Simulation summary

Task: estimate the r2SCAN result for Cu3(CO3)2(OH)2 in P21/c.
Answer: total spin moment 1.00 μB per formula unit

Q: What does WC give for RbCoGaF6 in P-31c (remark: another spin order may be lower)?
A: The total spin moment is 3.00 μB per formula unit.

Task: estimate the r2SCAN result for Ti3Ni4Al2 in P-3m1.
Answer: total spin moment 0.00 μB per formula unit

Q: What does r²SCANh give for double perovskite Cs2NaFeCl6 in Fm-3m (remark: in its own antiferromagnetic order)?
A: The total spin moment is 0.00 μB per formula unit.

Task: estimate the r²SCAN+rVV10 result for TlSeS2 in P1.
Answer: total spin moment 0.00 μB per formula unit

Q: What does PBEsol give for Fe2Mn in I4/mmm (remark: doubtful; other calculations of this phase find no net moment)?
A: The total spin moment is 2.08 μB per formula unit.

Task: estimate the r2SCAN result for Mg2IrCu3 in P63/mmc.
Answer: total spin moment 0.00 μB per formula unit

Q: What does HSE06 give for double perovskite Ca2MgWO6?
A: The total spin moment is 0.00 μB per formula unit.